First-principles data

monoclinic O8 Ti1 Zn4 Zr1 (space group C2/m) was studied in DFT-r2SCAN, where its electron density of states mass equals 1.1 m_e, its effective density of conduction states at 300 K equals 3e+19 per cm³, its distance to the next conduction band equals 0.51 eV, its hole mass equals 1.5 m_e, its hole density of states mass equals 1.9 m_e and its effective density of valence states at 300 K equals 6.4e+19 per cm³. TlPuGe2Br8 (space group P-1) was studied in r2SCAN+rVV10, where its electron density of states mass equals 12 m_e, its effective density of conduction states at 300 K equals 1.1e+21 per cm³, its distance to the next conduction band of its spin equals 0.00 eV, its distance to the conduction bottom of the other spin equals 1.34 eV, its hole density of states mass equals 16 m_e and its effective density of valence states at 300 K equals 1.7e+21 per cm³. monoclinic Ba1 F6 Mg1 (space group C2/m) was studied in DFT-r2SCAN, where its electron density of states mass equals 6.3 m_e, its effective density of conduction states at 300 K equals 4e+20 per cm³, its distance to the next conduction band of its spin equals 0.05 eV, its hole mass equals 4.2 m_e, its hole density of states mass equals 7.5 m_e and its effective density of valence states at 300 K equals 5.1e+20 per cm³. Within DFT-r2SCAN, monoclinic Cu1 O8 S2 Zn1 (space group C2/m) is found to have an electron density of states mass of 12 m_e, an effective density of conduction states at 300 K of 1e+21 per cm³, a distance to the next conduction band of its spin of 3.39 eV, a hole mass of 2.6 m_e, a hole density of states mass of 2.4 m_e and an effective density of valence states at 300 K of 9.6e+19 per cm³. monoclinic molybdenum oxytetrafluoride (space group P2_1/c) was studied in r2SCAN+rVV10, where its electron density of states mass equals 27 m_e, its effective density of conduction states at 300 K equals 3.6e+21 per cm³, its distance to the next conduction band equals 0.00 eV, its hole mass equals 30 m_e, its hole density of states mass equals 19 m_e and its effective density of valence states at 300 K equals 2.1e+21 per cm³. monoclinic Br2 Cu1 F1 Rb1 (space group P2_1/m) was studied in r2SCAN+rVV10, where its electron density of states mass equals 7.0 m_e, its effective density of conduction states at 300 K equals 4.6e+20 per cm³, its distance to the next conduction band of its spin equals 0.00 eV, its hole mass equals 3.0 m_e, its hole density of states mass equals 4.8 m_e and its effective density of valence states at 300 K equals 2.7e+20 per cm³. trigonal Be2 H8 La1 Li1 (space group P-3) was studied in DFT-r2SCAN, where its electron density of states mass equals 2.9 m_e, its effective density of conduction states at 300 K equals 1.3e+20 per cm³, its distance to the next conduction band equals 0.00 eV, its hole mass equals 1.2 m_e, its hole density of states mass equals 4.4 m_e and its effective density of valence states at 300 K equals 2.4e+20 per cm³. monoclinic hydrazinium pentazolate (space group P2_1/c) was studied in r2SCAN+rVV10, where its electron density of states mass equals 2.6 m_e, its effective density of conduction states at 300 K equals 1.1e+20 per cm³, its distance to the next conduction band equals 0.08 eV, its hole mass equals 7.6 m_e, its hole density of states mass equals 10 m_e and its effective density of valence states at 300 K equals 8e+20 per cm³. tetragonal Br5 Cl1 Cs2 Ru1 (space group I4mm) was studied in r2SCAN+rVV10, where its electron density of states mass equals 13 m_e, its effective density of conduction states at 300 K equals 1.2e+21 per cm³, its distance to the next conduction band of its spin equals 0.00 eV, its hole mass equals 3.1 m_e, its hole density of states mass equals 3.8 m_e and its effective density of valence states at 300 K equals 1.9e+20 per cm³. Within r2SCAN+rVV10, orthorhombic Cs2 O3 Sn2 (space group Pnma) is found to have an electron density of states mass of 5.7 m_e, an effective density of conduction states at 300 K of 3.4e+20 per cm³, a distance to the next conduction band of 0.00 eV, a hole mass of 3.5 m_e, a hole density of states mass of 6.9 m_e and an effective density of valence states at 300 K of 4.5e+20 per cm³. Ba2YWO6 (space group P42/m) was studied in r2SCAN+U, where its electron density of states mass equals 0.92 m_e, its effective density of conduction states at 300 K equals 2.2e+19 per cm³, its distance to the next conduction band of its spin equals 0.00 eV, its distance to the conduction bottom of the other spin equals 0.43 eV, its hole mass equals 3.6 m_e and its hole density of states mass equals 6.9 m_e. Within r2SCAN+rVV10, monoclinic C15H10F2N2O5 (space group Pc) is found to have an electron density of states mass of 4.4 m_e, an effective density of conduction states at 300 K of 2.3e+20 per cm³, a distance to the next conduction band of 0.00 eV, a hole mass of 14 m_e, a hole density of states mass of 8.0 m_e and an effective density of valence states at 300 K of 5.6e+20 per cm³. Within r2SCAN+rVV10, monoclinic Bi2 Ce1 Rb3 Te6 (space group C2/m) is found to have an electron density of states mass of 11 m_e, an effective density of conduction states at 300 K of 8.6e+20 per cm³, a distance to the next conduction band of its spin of 0.00 eV, a hole density of states mass of 19 m_e, an effective density of valence states at 300 K of 2e+21 per cm³ and a distance to the next valence band of its spin of 0.97 eV. rhombohedral I6 K1 Na2 Pu1 (space group R3) was studied in r2SCAN+rVV10, where its electron density of states mass equals 16 m_e, its effective density of conduction states at 300 K equals 1.7e+21 per cm³, its distance to the next conduction band of its spin equals 0.01 eV, its distance to the conduction bottom of the other spin equals 1.72 eV, its hole density of states mass equals 19 m_e and its effective density of valence states at 300 K equals 2.1e+21 per cm³. Within r2SCAN+rVV10, orthorhombic C8H7ClO (space group P2_12_12_1) is found to have an electron density of states mass of 3.2 m_e, an effective density of conduction states at 300 K of 1.4e+20 per cm³, a distance to the next conduction band of 0.00 eV, a hole mass of 5.5 m_e, a hole density of states mass of 5.9 m_e and an effective density of valence states at 300 K of 3.6e+20 per cm³. Within r2SCAN+rVV10, C10H12MnN2O6 (space group C2/c) is found to have an electron density of states mass of 3.1 m_e, an effective density of conduction states at 300 K of 1.4e+20 per cm³, a distance to the next conduction band of its spin of 0.33 eV, a hole density of states mass of 25 m_e, an effective density of valence states at 300 K of 3.2e+21 per cm³ and a distance to the next valence band of its spin of 0.13 eV. monoclinic F4 In2 Zn1 (space group P2_1/m) was studied in r2SCAN+rVV10, where its electron density of states mass equals 1.2 m_e, its effective density of conduction states at 300 K equals 3.3e+19 per cm³, its distance to the next conduction band equals 0.30 eV, its hole mass equals 0.30 m_e, its hole density of states mass equals 0.37 m_e and its effective density of valence states at 300 K equals 5.8e+18 per cm³. Within r2SCAN+rVV10, tetragonal Ba3 Br4 F4 Pb1 (space group P4mm) is found to have an electron density of states mass of 0.80 m_e, an effective density of conduction states at 300 K of 1.8e+19 per cm³, a distance to the next conduction band of 0.99 eV, a hole mass of 4.8 m_e, a hole density of states mass of 9.1 m_e and an effective density of valence states at 300 K of 6.9e+20 per cm³. K3DyY2O6 (space group C2/m) was studied in DFT-r2SCAN, where its electron density of states mass equals 1.5 m_e, its effective density of conduction states at 300 K equals 4.8e+19 per cm³, its distance to the next conduction band equals 0.69 eV, its hole mass equals 2.3 m_e, its hole density of states mass equals 4.8 m_e and its effective density of valence states at 300 K equals 2.6e+20 per cm³. Within r2SCAN+rVV10, cubic Br3 Sb1 Sr3 (space group Pm-3m) is found to have an electron density of states mass of 1.2 m_e, an effective density of conduction states at 300 K of 3.2e+19 per cm³, a distance to the next conduction band of 0.00 eV, a hole mass of 0.48 m_e, a hole density of states mass of 1.0 m_e and an effective density of valence states at 300 K of 2.5e+19 per cm³. Within r2SCAN+U+rVV10, monoclinic Cl4 I2 K2 Mo1 (space group C2/m) is found to have an electron density of states mass of 3.8 m_e, an effective density of conduction states at 300 K of 1.9e+20 per cm³, a distance to the next conduction band of its spin of 1.13 eV, a hole mass of 3.2 m_e, a hole density of states mass of 3.1 m_e and an effective density of valence states at 300 K of 1.4e+20 per cm³. monoclinic C22H27Cl2NPb (space group C2) was studied in r2SCAN+rVV10, where its electron density of states mass equals 4.2 m_e, its effective density of conduction states at 300 K equals 2.2e+20 per cm³, its distance to the next conduction band equals 0.03 eV, its hole mass equals 8.2 m_e, its hole density of states mass equals 11 m_e and its effective density of valence states at 300 K equals 9.2e+20 per cm³. RbNi2Se3 (space group R-3m) was studied in DFT-r2SCAN, where its electron density of states mass equals 0.90 m_e, its effective density of conduction states at 300 K equals 2.1e+19 per cm³, its distance to the next conduction band equals 0.36 eV, its hole mass equals 2.2 m_e, its hole density of states mass equals 8.3 m_e and its effective density of valence states at 300 K equals 6e+20 per cm³. monoclinic K2 S6 Sc2 U1 (space group C2/m) was studied in r2SCAN+rVV10, where its electron density of states mass equals 14 m_e, its effective density of conduction states at 300 K equals 1.3e+21 per cm³, its distance to the next conduction band of its spin equals 0.22 eV, its hole mass equals 23 m_e, its hole density of states mass equals 13 m_e and its effective density of valence states at 300 K equals 1.2e+21 per cm³.